orthorhombic LiNb$_3$O$_8$ (Cmcm, orthorhombic), promethium incorporated on the lithium sublattice ($\mathrm{Pm_{Li}}$), in the growth that favours it most | r²SCAN with HSE06 band edges (remark: further charges may be stable) | defect formation energy of the +2 charge state for E$_F$ at the valence band edge: -6.76 eV
cubic AlAs$_8$Ga$_7$ (F-43m, cubic), arsenic-site vacancy ($\mathrm{V_{As}}$), site 16e at 0.88 0.88 0.88, in the growth that favours it most | r²SCAN with HSE06 band edges (remark: further charges may be stable) | defect formation energy of the +3 charge state for E$_F$ at the valence band edge: 2.02 eV | defect formation energy of the +2 charge state for E$_F$ at the valence band edge: 2.11 eV | defect formation energy of the +1 charge state for E$_F$ at the valence band edge: 2.09 eV | defect formation energy of the 0 charge state for E$_F$ at the valence band edge: 2.90 eV | defect formation energy of the -1 charge state for E$_F$ at the valence band edge: 3.61 eV | defect formation energy of the -2 charge state for E$_F$ at the valence band edge: 4.89 eV
monoclinic Cu$_2$GaInSe$_2$Te$_2$ (C2, monoclinic), copper-site vacancy ($\mathrm{V_{Cu}}$), site 2b at 0 0.27 0.5, in the growth that favours it most | r²SCAN+rVV10 with HSE06 band edges | defect formation energy of the 0 charge state for E$_F$ at the valence band edge: 0.34 eV | defect formation energy of the -1 charge state for E$_F$ at the valence band edge: 0.37 eV
tetragonal SiS2 (I-42d), As on Si's site, in the growth that favours it most | r²SCAN with HSE06 band edges | defect formation energy of the +1 charge state for E$_F$ at the valence band edge: -0.74 eV | defect formation energy of the 0 charge state for E$_F$ at the valence band edge: 1.19 eV | defect formation energy of the -1 charge state for E$_F$ at the valence band edge: 3.44 eV | defect formation energy of the -2 charge state for E$_F$ at the valence band edge: 7.75 eV | defect formation energy of the -3 charge state for E$_F$ at the valence band edge: 12.29 eV
ScPSe3S (P-1), Mg on Sc's site, in the growth that favours it most | r²SCAN+rVV10 with HSE06 band edges (remark: further charges may be stable) | defect formation energy of the 0 charge state for E$_F$ at the valence band edge: 1.23 eV | defect formation energy of the -1 charge state for E$_F$ at the valence band edge: 1.96 eV
orthorhombic Fe$_2$MoP$_{12}$ (Pbcn, orthorhombic), germanium incorporated on the phosphorus sublattice ($\mathrm{Ge_{P}}$), site 8d at 0.17 0.02 0.8, in the growth that favours it most | r²SCAN with HSE06 band edges | defect formation energy of the 0 charge state for E$_F$ at the valence band edge: 1.05 eV | defect formation energy of the -1 charge state for E$_F$ at the valence band edge: 1.09 eV
hexagonal FLaSe (P6$_3$/mmc, hexagonal), chlorine incorporated on the selenium sublattice ($\mathrm{Cl_{Se}}$), in the growth that favours it most | r²SCAN with HSE06 band edges (remark: further charges may be stable) | defect formation energy of the +1 charge state for E$_F$ at the valence band edge: -2.32 eV
monoclinic Au$_2$F$_8$Zn (P2$_1$/c, monoclinic), interstitial hydrogen atom ($\mathrm{H_{i}}$), in the growth that favours it most | r²SCAN with HSE06 band edges | defect formation energy of the +1 charge state for E$_F$ at the valence band edge: -1.00 eV | defect formation energy of the 0 charge state for E$_F$ at the valence band edge: 1.04 eV | defect formation energy of the -1 charge state for E$_F$ at the valence band edge: 4.71 eV
monoclinic Ag$_2$Se$_3$Si (P2$_1$/c, monoclinic), promethium incorporated on the silver sublattice ($\mathrm{Pm_{Ag}}$), site 4e at 0.27 0.54 0.76, in the growth that favours it most | r²SCAN with HSE06 band edges (remark: further charges may be stable) | defect formation energy of the +2 charge state for E$_F$ at the valence band edge: 0.00 eV | defect formation energy of the +1 charge state for E$_F$ at the valence band edge: 1.50 eV | defect formation energy of the 0 charge state for E$_F$ at the valence band edge: 2.85 eV
rhombohedral Mg$_3$O$_6$Te (R-3, rhombohedral), interstitial hydrogen atom ($\mathrm{H_{i}}$), in the growth that favours it most | r²SCAN with HSE06 band edges | defect formation energy of the +1 charge state for E$_F$ at the valence band edge: -1.86 eV | defect formation energy of the -1 charge state for E$_F$ at the valence band edge: 6.68 eV
tetragonal CuLaOS (P4/nmm, tetragonal), sulfur-on-oxygen antisite ($\mathrm{S_{O}}$), in the growth that favours it most | r²SCAN with HSE06 band edges | defect formation energy of the +2 charge state for E$_F$ at the valence band edge: 2.59 eV | defect formation energy of the 0 charge state for E$_F$ at the valence band edge: 2.53 eV
chalcopyrite As$_2$BeGe, germanium self-interstitial ($\mathrm{Ge_{i}}$), in the growth that favours it most | r²SCAN with HSE06 band edges | defect formation energy of the -2 charge state for E$_F$ at the valence band edge: 6.89 eV
monoclinic Al$_2$InSb$_3$ (Cc, monoclinic), antimony-on-aluminum antisite ($\mathrm{Sb_{Al}}$), site 4a at 0.0 0.42 1.0, in the growth that favours it most | r²SCAN+rVV10 with HSE06 band edges | defect formation energy of the +2 charge state for E$_F$ at the valence band edge: 0.38 eV | defect formation energy of the +1 charge state for E$_F$ at the valence band edge: 0.88 eV | defect formation energy of the 0 charge state for E$_F$ at the valence band edge: 1.77 eV | defect formation energy of the -1 charge state for E$_F$ at the valence band edge: 3.18 eV | defect formation energy of the -2 charge state for E$_F$ at the valence band edge: 4.75 eV | defect formation energy of the -3 charge state for E$_F$ at the valence band edge: 6.60 eV
monoclinic S$_5$SeSr$_6$ (C2/m, monoclinic), neodymium incorporated on the strontium sublattice ($\mathrm{Nd_{Sr}}$), site 4i at 0.25 0 0.75, in the growth that favours it most | r²SCAN+rVV10 with HSE06 band edges (remark: further charges may be stable) | defect formation energy of the +1 charge state for E$_F$ at the valence band edge: -2.59 eV
AgGa3As2Se2 (P-4m2), Si on Ga's site, site 1d at 0 0 0.5, in the growth that favours it most | r²SCAN with HSE06 band edges | defect formation energy of the +1 charge state for E$_F$ at the valence band edge: -0.14 eV | defect formation energy of the 0 charge state for E$_F$ at the valence band edge: 0.79 eV
Cd2(SO4)(OH)2 (C2/c), F on O's site, site 8f at 0.18 0.13 0.8, in the growth that favours it most | r²SCAN with HSE06 band edges | defect formation energy of the +1 charge state for E$_F$ at the valence band edge: -1.88 eV | defect formation energy of the -1 charge state for E$_F$ at the valence band edge: 5.63 eV